DFT results

When Au2CuZrTe4 (space group Fmm2) is calculated with DFT (r2SCAN), the conventional cell volume (32 atoms) is 973.9 Å³ and the volume per atom is 30.43 Å³.
We ran r2SCAN+rVV10 on Ag2Br9NpRb3 (space group P-3m1, trigonal) and found that its unit cell volume is 514.4 Å³, its number of atoms in the cell is 15 and its volume per atom is 34.29 Å³.
We ran DFT (r2SCAN) on Au3PtSn4Sr2 (space group P-4m2, tetragonal) and found that its conventional cell volume (10 atoms) is 247.4 Å³.
When cubic HfO2 (space group Fm-3m) is calculated with DFT (r2SCAN), the cell volume is 127.5 Å³ and the number of atoms in the cell is 12.
When Ni2Ta (space group Cmmm, orthorhombic) is calculated with DFT (r2SCAN), the unit cell volume (12 atoms) is 154.0 Å³ and the volume per atom is 12.83 Å³.
When BaZnOS (space group Cmcm) is calculated with r2SCANh, the conventional cell volume is 311.7 Å³ and the number of formula units Z is 4.
We ran DFT (PBEsol) on LiZn (space group Pm-3m) and found that its volume of the unit cell (2 atoms) is 27.99 Å³.
When PbSn4S5 (space group I4/mmm) is calculated with PET-OMAD-S (machine-learned potential), the unit cell volume (Z = 2) is 480.8 Å³.
When CoRu2Si6 (space group Immm, orthorhombic) is calculated with DFT (PBEsol), the volume of the unit cell is 247.9 Å³ and the number of formula units Z is 2.
When AtCl3 (space group Cmc21, orthorhombic) is calculated with rVV10 (remark: doubtful: it relaxed to a cell whose proportions differ from the given one's by over 8%), the unit cell volume (16 atoms) is 492.9 Å³.
When In2SbAs (space group P4/mmm) is calculated with SCAN+rVV10, the cell volume V is 101.2 Å³, the number of atoms in the cell is 4 and the volume per atom is 25.29 Å³.
When NdRuO3 (space group Pm-3m) is calculated with DFT (PBE), the unit cell volume (5 atoms) is 62.02 Å³.
We ran MACE-MPA-0+D3(BJ) (machine-learned potential) on Sb4Se3Te3 (space group Pm, monoclinic) and found that its cell volume (20 atoms) is 608.8 Å³ and its volume per atom is 30.44 Å³.
When Mn7SbO8(AsO4) (space group Imma) is calculated with r2SCAN+U, the conventional cell volume (Z = 4) is 1026 Å³.
We ran DFT (PBE) on CaH4Pb (space group Pmn21, orthorhombic) and found that its volume of the conventional unit cell (Z = 2) is 158.0 Å³.
We ran optB88-vdW on altaite (PbTe) and found that its unit-cell volume (8 atoms) is 286.2 Å³.